Simulation summary

## RbCrF4 (space group P4/mbm)
r2SCAN+U+rVV10 results
cell volume: 175.0 Å³
number of formula units Z: 2

## KTaS₃ (potassium tantalum sulfide) (space group Pm3̄m, No. 221)
PET-MAD-S 1.6 (machine-learned potential) results
unit-cell volume (5 atoms): 113.4 Å³